ScYC (space group P3m1, No. 156) / r2SCAN+rVV10 / EFG asymmetry (C) 0.00
OsCr2TlO8 (space group Cmmm, No. 65) / r2SCAN+U / EFG asymmetry (Tl) 0.62 / chromium electric field gradient (Vzz) 3.19 ×10²¹ V/m² / EFG asymmetry (Cr) 0.49 / magnitude of CQ(Cr) 11.6 MHz / position of the highest-frequency peak in the chromium NQR spectrum 6.02 MHz
Nb2PdPt (space group Cmmm) / DFT-r2SCAN / EFG asymmetry (Nb) 0.97 / magnitude of CQ(Nb) 18.4 MHz / position of the highest-frequency peak in the niobium NQR spectrum 2.83 MHz / palladium electric field gradient (Vzz) -2.49 ×10²¹ V/m²
Pt3Mo (space group P4/mmm, No. 123) / DFT-r2SCAN / EFG asymmetry (Mo) 0.00
Sn3FeNa3S8 (space group R-3m, No. 166), Sn-119 Mossbauer data / DFT-r2SCAN / EFG asymmetry (Sn) 0.34
Cs4CdU3O12 (space group Im-3m) / DFT-r2SCAN / EFG asymmetry (U) 0.00
Ba2HI2Cl (space group P-4m2, No. 115) / r2SCAN+rVV10 / EFG asymmetry (I) 0.25 / magnitude of CQ(I) 82.3 MHz / position of the highest-frequency peak in the iodine NQR spectrum 24.4 MHz / chlorine electric field gradient (Vzz) 0.74 ×10²¹ V/m² / EFG asymmetry (Cl) 0.00 / magnitude of CQ(Cl) 1.47 MHz